First-principles data

CdO (space group F-43m) by DFT-r2SCAN -> unit cell volume 132.0 Å³, number of formula units Z 4
SrCa2SnO (space group P4/mmm) by DFT (LDA) -> unit cell volume (5 atoms) 112.1 Å³
olivine-type Cd2GeO4 (space group Pnma) by PBE0 -> unit-cell volume (Z = 4) 386.1 Å³
VPd (space group P4/mmm) by DFT-HSE06 -> unit cell volume 27.47 Å³, number of formula units Z 1, volume per atom 13.74 Å³
Pt3Ru2IrO12 (space group Cmmm) by DFT-r2SCAN -> unit cell volume 386.6 Å³, number of atoms in the cell 36
CuPt-ordered Ga2AsSb by SCAN -> unit-cell volume (hexagonal axes) 307.5 Å³, number of formula units Z 3
RbCuBeSe2 (space group I-4m2) by DFT-r2SCAN -> unit cell volume 216.5 Å³, number of formula units Z 2
Li2MgS2 (space group P42/nmc) by DFT-HSE06 -> volume of the conventional unit cell (Z = 2) 182.9 Å³
KRbBi2S4 (space group C2) by DFT-PBEsol -> unit-cell volume 488.0 Å³, number of atoms in the cell 16
Ni3Si2 (space group P-6m2) by PET-OMat-S (machine-learned potential) -> unit cell volume 60.21 Å³, number of formula units Z 1, volume per atom 12.04 Å³
Ga2Al2As3Sb (space group R3m) by DFT-PBEsol -> unit cell volume (hexagonal axes) 582.0 Å³, number of formula units Z 3, volume per atom 24.25 Å³
HfRu2Ti (space group P4/mmm) by PET-OMat-S (machine-learned potential) -> volume of the unit cell 63.58 Å³, number of formula units Z 1
Rb2ThUO6 (space group P4/mmm) by DFT-r2SCAN -> unit-cell volume 175.1 Å³, number of atoms in the cell 10
Sc2TaC2Br (space group R-3m) by DFT-r2SCAN -> unit cell volume (hexagonal axes, 36 atoms) 581.4 Å³, volume per atom 16.15 Å³
TiNiGe (space group P-6m2) by DFT-PBEsol -> unit-cell volume 40.36 Å³, number of formula units Z 1, volume per atom 13.45 Å³
Ti2Al7C (space group R-3m) by DFT-PBEsol -> volume of the unit cell (hexagonal axes) 463.2 Å³, number of formula units Z 3